Within r2SCAN+rVV10, ordered Cd$_{0.875}$Zn$_{0.125}$Te (F$\bar{4}$3m) is found to have a phonon free energy at 50 K of 17 meV/atom, a phonon free energy at 100 K of 9 meV/atom, a phonon free energy at 200 K of -23 meV/atom, a phonon free energy at 298 K of -66 meV/atom, a phonon free energy at 600 K of -242 meV/atom and a phonon free energy at 1000 K of -536 meV/atom.
TbNiAl (P-62m) was studied in DFT-r2SCAN, where its phonon energy at which the cumulative resistivity at 77 K reaches 50% of its total equals 11 meV.
Ti2MnGa (P4/mmm) was studied in DFT-r2SCAN, where its average Bader volume of Ti equals 10.6 Å^3, its average Bader volume of Mn equals 16.7 Å^3 and its average Bader volume of Ga equals 19.1 Å^3.
SrZnSn (P6$_{3}$/mmc) was studied in DFT-r2SCAN, where its phonon free energy at 50 K equals 19 meV/atom, its phonon free energy at 100 K equals 13 meV/atom, its phonon free energy at 200 K equals -15 meV/atom, its phonon free energy at 298 K equals -54 meV/atom, its phonon free energy at 600 K equals -218 meV/atom and its phonon free energy at 1000 K equals -497 meV/atom.
Within RPBE, a (11$\bar{2}$1)-oriented surface of WCoP (P$\bar{6}$2m) is found to have a RPBE molecular adsorption energy of N$_{2}$ of -0.70 eV.
Y$_{5}$Co$_{2}$Sn (I4/mcm) was studied in DFT-r2SCAN, where its electric field gradient V$_{zz}$ at Co equals 1.69 ×10²¹ V/m², its quadrupole asymmetry parameter for cobalt equals 0.57, its magnitude of the Co quadrupole coupling constant equals 17.2 MHz, its highest zero-field quadrupole resonance frequency of the Co nuclei equals 3.56 MHz, its electric field gradient V$_{zz}$ at Sn equals 2.38 ×10²¹ V/m² and its quadrupole asymmetry parameter for tin equals 0.45.
CoPt$_{2}$ (Immm) was studied in DFT-r2SCAN, where its wavenumber of the lowest-lying optical phonon at the Brillouin zone centre (negative if imaginary) equals 103.4 cm^-1.
WRh$_{4}$Pt$_{4}$ (I4/mmm) was studied in DFT-r2SCAN, where its plasma frequency equals 5.57 eV, its RMS Fermi velocity equals 4.33 ×10⁵ m/s, its ρ·λ equals 7.43 ×10⁻¹⁶ Ω m², its lowest free-carrier plasma energy equals 5.45 eV, its maximum plasma frequency equals 5.80 eV and its product of resistivity and electron mean free path along the most favourable axis equals 6.67 ×10⁻¹⁶ Ω m².
Within DFT-r2SCAN, YSc$_{3}$Zn$_{2}$ (Pmc2$_{1}$) is found to have a spectral width of the indefinite-permittivity range of 0.00 eV and an average imaginary part of the interband relative permittivity (800–2500 nm) of 41.
HfTiRuRh (F$\bar{4}$3m) was studied in DFT-r2SCAN, where its modulus of rigidity (G) equals 51.0 GPa, its Young's modulus equals 141 GPa, its negative ratio of transverse to axial strain equals 0.39, its density ρ equals 11.3 g/cc, its bulk modulus −V(∂P/∂V) equals 205 GPa and its A^U equals 0.72.
Sc$_{4}$GaS$_{3}$ (I4/mmm) was studied in DFT-r2SCAN, where its 450 nm reflectance equals 37 %, its 550 nm reflectance equals 42 %, its 633 nm reflectance equals 46 % and its 650 nm reflectance equals 46 %.
Within HSE06+SOC, hole transport in BaAu$_{2}$Te$_{2}$ (I4$_{1}$/amd) is found to have a largest ratio of power factor to scattering time at 300 K with a thermopower of at least 100 μV/K in magnitude of 7.5 ×10¹⁰ W/(m K² s).
Within r2SCAN with HSE06 band edges, Ga vacancy in Sr2GaSbO6 (I4/m) (in the growth that favours it most) is found to have a formation energy at the VBM for charge state +3 of 3.11 eV, a formation energy at the VBM for charge state +1 of 4.49 eV, a formation energy at the VBM for charge state 0 of 5.58 eV, a formation energy at the VBM for charge state -2 of 7.87 eV and a formation energy at the VBM for charge state -3 of 9.40 eV.
R-3c Fe2O3(0001) on R-3c Cr2O3(0001) was studied in r2SCAN+rVV10, where its work of separation (WoS) equals 3.59 J m⁻², its shortest interatomic distance across the interface equals 2.04 angstrom and its potential step due to the interface dipole equals -0.908 eV.
Within r2SCAN+rVV10, Si$_{2}$H$_{2}$S$_{3}$ (P$\bar{4}$2$_{1}$c) is found to have a cell volume per atom of 18.3 Å3/atom.
Within r2SCAN+SOC, Na$_{2}$Lu$_{2}$B$_{2}$TeO$_{10}$ (P2$_{1}$/c) is found to have a hole-band spin splitting of 0.00 meV, a valence-band spin-splitting coefficient α of 0.00 eV Å, a SOC-induced conduction-band spin splitting of 0.00 meV and a CB spin-splitting coefficient α of 0.00 eV Å.
Within DFT-r2SCAN, HfCu$_{5}$Al$_{7}$ (Imm2) is found to have a CIE L* of 82, an a* coordinate in CIELAB color space of -1, a b* (CIELAB color) of 0.00 and a metric chroma C*$_{ab}$ of 1.
Mobile electrons in zincblende BN was studied in PBEsol on HSE06 bands (remark: The power factor isn't converged with the carriers' mesh of wavevectors), where its phonon cutoff energy equals 161 meV.
ordered Hf$_{0.5}$Zr$_{2.5}$Si$_{2}$ (P4/m) was studied in DFT-r2SCAN, where its average imaginary part of the interband relative permittivity (800–2500 nm) equals 29.
TiP2O7 (P21) was studied in DFT-HSE06, where its theoretical smallest direct band-gap energy E$_{g}$,dir equals 4.73 eV and its theoretical band gap in the presence of spin-orbit coupling equals 4.63 eV.
Within r2SCAN+rVV10, CaErAgTe$_{3}$ (P2$_{1}$/m) is found to have an electron effective mass m* of 0.36 m0.
A (11$\bar{2}$0)-oriented surface of LaCo$_{2}$ (P6/mmm) (3.9 Å slab) was studied in PBEsol+DMFT, where its long-time d-shell moment in the paramagnet (maximum over sites) equals 0.914 μ_B, its largest equal-time local magnetic moment of any d shell equals 1.612 μ_B and its quasiparticle mass enhancement factor m*/m$_{b}$ equals 2.847.
Within DFT-r2SCAN, CrRh$_{2}$Zn (Fm$\bar{3}$m) is found to have a λ$_{dip}$ (reflectance) of 390 nm and a R$_{min}$ at the reflectivity dip of 54 %.
the AlGaSb$_{2}$(110)/Ti$_{2}$Ga$_{3}$ interface was studied in DFT-r2SCAN, where its energy per unit interface area equals 1.02 J m⁻².
Within DFT-r2SCAN, Y6Al2CO (Fm-3m) is found to have a 400–700 nm absorption cross section per volume of a sphere in water in the small-particle limit of 15 μm²/μm³ and a 700–1350 nm absorption cross section per volume of a sphere in water in the small-particle limit of 3.2 μm²/μm³.
Within DFT-HSE06, Eu replacing Mg (Eu$_{Mg}$) in Mg$_{6}$SeS$_{5}$ (C2/m) (crystallographic position 8j, x/a = 0.24, y/b = 0.33, z/c = 0.75) is found to have a (0/+) level relative to the valence band maximum of 1.18 eV and a (0/+) level's depth below the conduction band minimum of 2.36 eV.
Within DFT-r2SCAN, La$_{5}$MnPb$_{3}$ (Pbcm) is found to have a density of states at the Fermi level of 0.56 per eV per atom.
Within DFT-r2SCAN, YAlGeO$_{5}$ (Pbam) is found to have an elastic constant C$_{44}$ of 87.5 GPa, an elastic constant C$_{55}$ of 112 GPa and an elastic constant C$_{66}$ of 118 GPa.
Within r2SCAN+rVV10 shifted to the HSE06 gap, C15H8BrCl2FO (Pc) is found to have a n at 589 nm along the indicatrix axis 39° from the crystallographic c axis of 1.81, a b-axis refractive index at 589 nm of 1.90 and a refractive index at 589 nm in a direction 34° from the a axis of 2.14.
Within r2SCAN with independent particles and G0W0's gap, where absorption reaches 1 per μm, Si$_{3}$O$_{6}$I (C2/m) (gap: G0W0, wavelength: 589, thickness: 500) (remark: by direct transitions alone, 0.10 eV above the indirect gap) is found to have an optical absorption edge taken at α = 1 μm⁻¹ of 4.61 eV.
Within HSE06+SOC, mobile electrons in PbSe (Cmcm) is found to have a thermopower at 600 K for a doping level of 1e+18 cm⁻³ of -570 μV K⁻¹, a thermopower at 600 K for a doping level of 1e+19 cm⁻³ of -376 μV K⁻¹, a thermopower at 600 K for a doping level of 1e+20 cm⁻³ of -204 μV K⁻¹ and a thermopower at 600 K for a doping level of 1e+21 cm⁻³ of -81 μV K⁻¹.
Within DFT-r2SCAN, DyAl3 (R-3m) is found to have a phonon free energy at 50 K of 39 meV/atom, a phonon free energy at 100 K of 37 meV/atom, a phonon free energy at 200 K of 23 meV/atom, a phonon free energy at 298 K of -1 meV/atom, a phonon free energy at 600 K of -117 meV/atom and a phonon free energy at 1000 K of -329 meV/atom.